Computed values

| compound | symmetry | case | method | remark | result |
|---|---|---|---|---|---|
| Na3TcO4 | P2/c, monoclinic | - | r2SCAN meta-GGA | - | Curie–Weiss temperature 88 K |
| Ta2RhZn | P4/nmm | compare: mixture | BEEF-vdW against the same mixture relaxed again | - | ΔE vs. competing-phase mixture (BEEF-vdW) -13 meV/atom |
| Cu2InAlSe4 | I-42m, tetragonal | (100) surface, film 11.3 angstroms in thickness | DFT (PBEsol) | - | conduction band minimum below the vacuum level 4.20 eV |
| Co4FePtNi12 | P-1, triclinic | uniaxial [100] strain of -1% | HSE12 | - | net magnetic moment μ 1.21 μB/atom |
| La6CSe3S2 | C2/m | - | r2SCAN+rVV10 | metallic, and in good metals electrons carry most of the heat | Pugh's ductility index (B/G) 1.83; longitudinal speed of sound 4.79 km/s; transverse elastic wave velocity vt 2.70 km/s; average elastic wave velocity vm 3.00 km/s; Debye temperature 301 K; κL,min 0.65 W/(m·K) |
| Ba2ZnUO6 | Fm-3m | - | HSE06 hybrid DFT | - | theoretical direct band gap 3.73 eV; bandgap calculated with spin–orbit coupling (SOC) 3.37 eV; volumetric mass density 7.58 g/cm^3; decomposition energy ΔEd (compound minus competing phases) 39 meV/atom |
| LaScAl2O6 | P4/mmm, tetragonal | - | r2SCAN meta-GGA | - | mean atomic volume 10.1 A^3/atom |
| ZrSi(001)/Si(111) interface | - | - | HSE06 hybrid DFT | an idealized interface; the same calculation in r2SCAN failed its lab check | n-type Schottky barrier height 0.29 eV; barrier height for hole injection from the contact 0.86 eV |
| NaZnAsO4 | I-4 | +2% uniaxial strain along [100] | r2SCAN meta-GGA | doubtful: two programs disagree under PBEsol | shortest center-to-vertex distance in the O coordination polyhedron 1.692 Å; maximum distance from O to its first-shell neighbors 1.695 Å |
| BaMn3(P2O7)2 | P21/c, monoclinic | 300 K | r2SCAN+U | - | a-axis lattice thermal conductivity of a single 100 nm grain 1.8 W/(m·K); lattice thermal conductivity κL of an individual 100 nm crystallite along the b axis 1.5 W/(m·K); intragrain lattice thermal conductivity along c for a grain size of 100 nm 1.8 W/(m·K) |
| YAcO2Se | P4mm, tetragonal | 300 K | r2SCAN meta-GGA | - | 50% thermal conductivity accumulation frequency at 100 nm grain size 66 cm⁻¹; 90% thermal conductivity accumulation frequency at 100 nm grain size 221 cm⁻¹ |
| CuO2F | C2221, orthorhombic | (001) plane strained biaxially by -3%, remaining dimensions unchanged | r2SCAN+D3(BJ) | - | mean distance to the closest neighbouring atom 1.589 Å; shortest center-to-vertex distance in the F coordination polyhedron 1.882 Å; maximum distance from F to its first-shell neighbors 1.882 Å |